Simulation summary

Calculations on MgAl2Te3Se (space group P1, triclinic) with r2SCAN+rVV10 and r2SCAN yield a centre wavenumber of the strongest Raman band of 102 cm⁻¹, an area percentage of the strongest Raman peak of 35, a scattering efficiency of the most intense Raman band of 1500 ×10⁻⁹ per cm per sr, a sum of the scattering efficiencies of all Raman lines of 4100 ×10⁻⁹ per cm per sr and a ⟨ε∞⟩ of 6.04.
With r2SCAN+rVV10 and r2SCAN, we obtain for C12H6N4O2Zn (space group Pc) a centre wavenumber of the strongest Raman band of 1532 cm⁻¹, an area percentage of the strongest Raman peak of 10, a scattering efficiency of the most intense Raman band of 310 ×10⁻⁹ per cm per sr, a sum of the scattering efficiencies of all Raman lines of 3200 ×10⁻⁹ per cm per sr and a ⟨ε∞⟩ of 3.32.